When rhombohedral iron zirconium nitride (FeZrN2) in R-3m is calculated with r²SCAN, the volume of the conventional unit cell (hexagonal axes, 12 atoms) is 131.8 Å³.
When orthorhombic Ti5Pt3 intermetallic in Cmmm is calculated with r²SCAN, the volume of the conventional unit cell is 252.7 Å³, the number of formula units Z is 2 and the volume per atom is 15.79 Å³.